DFT results

[r2SCAN] SnSb2Te in R-3m: energy relative to competing phases = 110 meV per atom, DOS at E_F = 0.17 per eV per atom
[r²SCAN+rVV10] monoclinic HfZrSeS5 in Pm, no. 6: energy relative to competing phases = 13 meV per atom
[r²SCAN+rVV10] monoclinic Pb2GeS4 in C2/c, no. 15: energy relative to competing phases = 92 meV per atom
[r²SCAN+rVV10] monoclinic Ba(OH)2·H2O in Pm, no. 6: energy relative to competing phases = 40 meV per atom
[r2SCAN] tetragonal BaBr2·2H2O in P4/nmm, no. 129: energy relative to competing phases = 35 meV per atom
[r2SCAN] orthorhombic MgSiAs2 in C222, no. 21: energy relative to competing phases = 27 meV per atom
[r²SCAN+rVV10] orthorhombic NaAlTe2 in Pna2_1, no. 33: energy relative to competing phases = 18 meV per atom
[r2SCAN] tetragonal MoGeSi in P4/nmm, no. 129: energy relative to competing phases = 42 meV per atom, DOS at E_F = 0.08 per eV per atom
[r²SCAN+rVV10] LiCuZrS3 in Cmcm: energy relative to competing phases = 20 meV per atom
[r2SCAN] Ti2NbIn in P4/mmm: energy relative to competing phases = -17 meV per atom, DOS at E_F = 0.92 per eV per atom